{"formula": "orthorhombic CuNb", "sg": "Cmcm", "xc": "DFT-PBEsol", "lowest optical phonon at the zone centre (negative if imaginary) [cm⁻¹]": 101.4, "electron-phonon coupling constant λ": 0.697, "electrons' mean free path at 300 K [nm]": 3.523}
{"formula": "orthorhombic CoZrAs", "sg": "Pnma", "xc": "DFT-r2SCAN", "largest spin moment within a sphere [μB]": 0.47, "mean spin splitting in the top 1 eV of filled states [eV]": 0.035, "mean spin splitting in the bottom 1 eV of empty states [eV]": 0.056, "largest spin polarisation of a current [%]": 17, "best other order less best altermagnet [meV per magnetic atom]": -2.2}
{"formula": "rhombohedral BiAuS₂", "sg": "R3̄m", "xc": "DFT-r2SCAN", "volume [Å³/atom]": 21.7}
{"formula": "monoclinic InAu₂NiO₆", "sg": "C2/c", "xc": "r2SCAN+U shifted to the HSE06 gap", "refractive index at 589 nm (perpendicular to the ab plane)": 2.40, "refractive index at 589 nm (along b)": 3.01, "refractive index at 589 nm (along a)": 3.10}
{"formula": "Rb4TlBr6", "sg": "P4/mnc", "xc": "r2SCAN+rVV10", "interband ε2 (3 eV)": 0.52, "interband ε2 (5 eV)": 0.11}
{"formula": "monoclinic CuRhNi₃", "sg": "P2₁/m", "xc": "DFT-HSE06", "calculated band gap [eV]": 0.00}
{"formula": "rhombohedral Tl₃AsSe₃", "sg": "R3m", "xc": "r2SCAN+rVV10 and r2SCAN", "largest shear thickness coupling k2 [%]": 5.1, "largest clamped film e31f [C/m²]": 0.46, "largest harvesting figure [GPa]": 1.0}
{"formula": "triclinic C₁₂H₁₈O₂", "sg": "P1̄", "xc": "r2SCAN+rVV10 shifted to the HSE06 gap", "onset of direct absorption at 1 per μm [eV]": 6.80, "calculated onset above band gap [eV]": 2.03, "onset of direct absorption at 10 per μm [eV]": 7.10, "direct absorption at 589 nm [per μm]": 0.00, "efficiency of an ideal solar cell 0.5 μm thick by direct absorption [%]": 0.0}